compound & symmetry & case & theory & remark & result \\
\hline
Cd$_{4}$Te$_{3}$Se & No. 215 & Te vacancy (V$_{\mathrm{Te}}$) & r²SCAN+rVV10 with HSE06 band edges & further charges may be stable & 0–0 transition energy for electron capture starting from charge state +1 1.05 eV; average phonon energy for electron capture in charge state +1 11 meV; classical activation energy for non-radiative electron capture by a centre of charge +1 0.02 eV \\
cuspidine-type Ga$_{2}$Pr$_{4}$O$_{9}$ & - & Ga vacancy (V$_{\mathrm{Ga}}$), site 4e at 0.28 0.69 0.87, in the growth that favours it most & r²SCAN with HSE06 band edges & further charges may be stable & E$_{f}$(q = +1, E$_{F}$ = E$_{VBM}$) 2.59 eV; E$_{f}$(q = 0, E$_{F}$ = E$_{VBM}$) 4.03 eV; E$_{f}$(q = -1, E$_{F}$ = E$_{VBM}$) 6.42 eV; E$_{f}$(q = -2, E$_{F}$ = E$_{VBM}$) 8.86 eV; E$_{f}$(q = -3, E$_{F}$ = E$_{VBM}$) 11.07 eV \\
ZnNi$_{15}$Ge$_{4}$ & No. 123 & - & r2SCAN & - & mean atoms-in-molecules (AIM) charge on Ni -0.08 e; mean atoms-in-molecules (AIM) charge on Zn 0.32 e; mean atoms-in-molecules (AIM) charge on Ge 0.22 e \\
NiBiB$_{3}$O$_{7}$ & No. 39 & - & r²SCAN+U & without LO-TO splitting & highest-frequency Γ mode without LO–TO splitting 1129 1/cm \\
Nb$_{3}$Tl$_{2}$Br$_{9}$ & No. 12 & at 300 K & r²SCAN+rVV10 & - & a-axis κ$_{ph}$ within one 100 nm crystallite 0.40 W m⁻¹ K⁻¹; phonon thermal conductivity in the b direction inside one 100 nm grain 0.28 W m⁻¹ K⁻¹; c-axis lattice thermal conductivity of a single 100 nm grain 0.34 W m⁻¹ K⁻¹ \\
Sn$_{6}$Fe$_{6}$Tm & No. 191 & 119Sn Mössbauer spectrum & r2SCAN & - & ⟨δ⟩ relative to CaSnO$_{3}$ or SnO$_{2}$ 1.77 mm/s \\
NpTlK$_{2}$S$_{4}$ & No. 10 & - & r²SCAN+rVV10 & - & number of electrons in occupied 5f states per Np atom 3.9; barycentre of the filled part of the Np 5f band referenced to the valence band edge E$_{v}$ -1.04 eV; number of electrons in occupied 3p states per S atom 4.6; barycentre of the filled part of the S 3p band referenced to the valence band edge E$_{v}$ -2.08 eV \\
MgFeCrO4 & Imma & - & r²SCAN+U & - & depth of the opposite-spin VBM below the overall VBM 0.54 eV; spin splitting between the conduction band edges 1.93 eV \\